First-principles data

Q: What does r2SCAN+U give for WLa$_{2}$NaO$_{6}$ (space group P2$_{1}$/c)?
A: The distance to the next valence band of its spin is 2.35 eV.

Q: What does r2SCAN+rVV10 give for AgCu₂AsTe₄ (space group I4̄2m)?
A: The mean Bader charge (Ag) is 0.11 e, the mean Bader charge (Cu) is 0.20 e, the mean Bader charge (As) is 0.03 e and the mean Bader charge (Te) is -0.14 e.